Computed values

tetragonal tin(IV) fluoride (001) on top of hexagonal InGaO3 (11-20) by r2SCAN+rVV10 -> ideal work of separation (W_sep) 0.368 J/m², shortest interfacial contact distance 2.25 angstrom, interface dipole potential 0.860 eV
tin (100) on tin dioxide (100) (rutile type) by r2SCAN+rVV10 (remark: this method failed a lab check: a work of adhesion's change between two substrates) -> separation work 0.79 J/m², W_adh (upper limit 2 × metal surface energy) 0.79 J/m², equilibrium wetting angle θ_eq 71 °
rhombohedral sodium azide (01-12) on top of rhombohedral gallium oxide (01-12) by r2SCAN+rVV10 -> ideal work of separation (W_sep) 0.83 J/m², shortest interfacial contact distance 2.09 angstrom, interface dipole potential -1.69 eV
F-43m AlAs(110) on Pmc21 ScAlN2(110) [wurtzite (10-10)] by r2SCAN+rVV10 -> ideal work of separation (W_sep) 1.26 J/m², shortest interfacial contact distance 1.88 angstrom, interface dipole potential 2.02 eV
cubic VTc (110) on top of rhombohedral RbSmS2 (10-14) by r2SCAN+rVV10 (remark: this method failed a lab check: work of separation) -> ideal work of separation (W_sep) 1.54 J/m²
Nb(110) on Li2O(111) (antifluorite structure) by r2SCAN+rVV10 (remark: this method failed a lab check: a work of adhesion's change between two substrates) -> separation work 0.79 J/m², W_adh (upper limit 2 × metal surface energy) 0.79 J/m², equilibrium wetting angle θ_eq 133 °
cubic palladium diantimonide (100) on top of tetragonal potassium uranate (001) by r2SCAN+rVV10 (remark: this method failed a lab check: work of separation) -> ideal work of separation (W_sep) 0.29 J/m²
tetragonal gold(I) iodide (001) on top of cubic gallium arsenide (110) by r2SCAN+rVV10 -> ideal work of separation (W_sep) 0.185 J/m², shortest interfacial contact distance 3.56 angstrom, interface dipole potential -0.0558 eV